Simulation summary

LDA predicts that Sn$_3$PO$_4$F$_3$ (#146) has a unit cell volume (hexagonal axes) of 525.7 Å³, a number of atoms in the cell of 33 and a volume per atom of 15.93 Å³.
r²SCAN+rVV10 gives ScSiTe (#164) a unit cell volume of 145.3 Å³ and a number of atoms in the cell of 6.